{"formula": "ZrCo on 4H-SiC(000-1)", "xc": "r2SCAN with HSE06 band edges", "remark": "this method failed its lab check", "Φ_Bn [eV]": 1.34, "Φ_Bp [eV]": 1.80}
{"formula": "BaSiO3", "sg": "No. 221", "case": "lattice parameters set to SrSiO3 values", "xc": "HSE06 hybrid DFT", "lowest zone-center optical phonon frequency (negative if imaginary) [cm⁻¹]": 306.3}
{"formula": "Na3Y(BO3)2", "sg": "No. 14", "xc": "r2SCAN meta-GGA", "rigidity modulus [GPa]": 26.4, "Young's modulus (Y) [GPa]": 69.3, "Poisson's ratio": 0.31, "ρ [g cm⁻³]": 3.15, "bulk modulus under hydrostatic loading [GPa]": 60.8, "A^U": 2.2}
{"formula": "CaPtO3", "sg": "Cmcm", "xc": "HSE06 hybrid DFT", "calculated band gap [eV]": 3.09}
{"formula": "Y2Rh3Ge", "sg": "No. 166", "case": "Ca atom occupying an Y lattice site, 1 of 8 replaced", "xc": "HSE12s", "density of states within about 0.4 eV of the Fermi energy [states/eV per atom]": 0.410}
{"formula": "Pd2PtCu5", "sg": "No. 139", "xc": "r2SCAN meta-GGA", "bare plasma frequency ω_pl [eV]": 5.26, "RMS Fermi velocity [×10⁵ m/s]": 6.43, "ρ_0 × λ [×10⁻¹⁶ Ω m²]": 12.3, "minimum plasma frequency [eV]": 5.07, "ω_p,max [eV]": 5.36, "resistivity–mean free path product along the best axis [×10⁻¹⁶ Ω m²]": 11.7}
{"formula": "Cs3Al2Bi3", "sg": "No. 11", "xc": "r2SCAN shifted to the HSE06 gap + spin-orbit coupling", "calculated offset of the absorption onset above the band gap [eV]": 0.29, "threshold energy for direct absorption of 10 per micrometer [eV]": 1.59, "optical absorption coefficient for vertical transitions at a wavelength of 589 nm [per μm]": 22, "limiting efficiency of a 0.5-micrometre-thick solar cell based on the direct absorption spectrum [%]": 18.7}
{"formula": "RuSn2", "sg": "No. 140", "case": "Be atom occupying a Sn lattice site, 1 of 16 replaced", "xc": "HSE06 hybrid DFT", "density of states within about 0.4 eV of the Fermi energy [states/eV per atom]": 0.449}
{"formula": "NaSm3GeS7", "sg": "No. 173", "xc": "r2SCAN meta-GGA", "rms thermal displacement of S atoms parallel to c at 298 K [Å]": 0.090, "rms displacement of S perpendicular to c at 298 K [Å]": 0.088}
{"formula": "Mn3PtO8", "sg": "No. 166", "xc": "r2SCAN+U+rVV10", "EFG tensor eigenvalue V_zz for Mn [×10²¹ V/m²]": 2.11, "(V_xx − V_yy)/V_zz at the Mn site": 0.37, "magnitude of C_Q(Mn) [MHz]": 16.9, "highest zero-field quadrupole resonance frequency of the Mn nuclei [MHz]": 4.94}
{"formula": "Li2C2O4", "sg": "No. 14", "xc": "HSE06 hybrid DFT", "calculated E_g^dir [eV]": 5.34, "calculated E_g (with SOC) [eV]": 5.33}
{"formula": "Sc2CoIr", "sg": "P4/mmm", "xc": "r2SCAN meta-GGA", "distance between the nearest scandium and cobalt atoms [Å]": 2.73, "distance between the nearest scandium and iridium atoms [Å]": 2.77}